Simulation summary

compound, space group, theory, result
hexagonal RuSi2Al6, #189, HSEsol, volume of the conventional unit cell (9 atoms) 140.3 Å³
Mg2ZnO3, P-3m1, r2SCAN+rVV10, unit cell volume 56.22 Å³; number of formula units Z 1
monoclinic Nb3CoBi, #11, HSE06 hybrid DFT, unit cell volume (10 atoms) 182.4 Å³
tetragonal AgAl, #123, MS0, cell volume 32.38 Å³; number of formula units Z 1; volume per atom 16.19 Å³